DFT results

DFT-r2SCAN gives CoFeP2 [Pmc21] a largest atomic moment of 0.91 μB and a magnetisation of 0.26 T. DFT-r2SCAN gives hexagonal NiSe [P63/mmc] a largest atomic moment of 1.13 μB, a magnetisation of 0.00 T and a lead of parallel spins over the best other order of -179 meV per magnetic atom. r2SCAN+U+rVV10 gives cubic perovskite F3KV a largest atomic moment of 2.24 μB, a magnetisation of 0.00 T and a lead of parallel spins over the best other order of -39 meV per magnetic atom. r2SCAN+rVV10 predicts that Cl10Cs4Tc2Te [I4/mmm] has a largest atomic moment of 1.92 μB, a magnetisation of 0.00 T and a lead of parallel spins over the best other order of -83 meV per magnetic atom.